[DFT-LDA] Pd₂NiGa in P4/mmm, tetragonal: V/N = 12.9 A^3/atom